We ran r2SCAN+rVV10 with HSE06 band edges on the F_{Te} defect in chalcopyrite copper gallium telluride (I-42d, no. 122) (in the growth limit that most favours this defect) (remark: further charges may be stable) and found that its formation energy with Fermi level in mid gap is 2.16 eV.
When Na3HfF7 (Cm) is calculated with DFT (r2SCAN), the electron density of states mass is 0.63 m_e, the effective density of conduction states at 300 K is 1.3e+19 per cm³, the distance to the next conduction band is 0.69 eV, the hole mass is 7.2 m_e, the hole density of states mass is 6.3 m_e and the effective density of valence states at 300 K is 3.9e+20 per cm³.
When Y2Zn15Al2 (R-3m, no. 166) is calculated with DFT (r2SCAN), the bulk modulus is 95 GPa.
When KYP4O12 (C2/c) (at 600 K) is calculated with DFT (r2SCAN), the cubic forces at classical thermal displacements percent of harmonic is 18, the four phonon percent of heat carrying phonons scattering is 28 and the tunnelling percent of conductivity is 59.
When AlN (aluminum nitride) (-2.4% (11-20) biaxial strain) is calculated with rMS-RPBEl, the computed band gap is 4.52 eV. Measurements on unstrained AlN (2H, P63mc) find a band gap of 6.2 eV (direct).
When Pd(NO3)2 (palladium nitrate) (P2_1/c, no. 14) is calculated with r2SCAN with spin–orbit coupling, the undoped conductivity over relaxation time (900 K) is 0.00017 ×10¹⁸ per Ω m s.
When the hexagonal perovskite Ba5Nb4O15 (0001)/SiO2 (101) [P4_12_12] heterojunction is calculated with r2SCAN+rVV10 with HSE06 band edges, the valence offset (film less substrate) is 3.68 eV and the conduction offset (film less substrate) is 0.229 eV.
When Na2Tm2B2TeO10 (P2_1/c, no. 14) is calculated with DFT (r2SCAN), the strongest infrared line is 1381 cm-1, the strongest infrared line's intensity is 2876 km/mol, the total infrared intensity is 12445 km/mol and the highest polar longitudinal frequency is 1469 cm-1.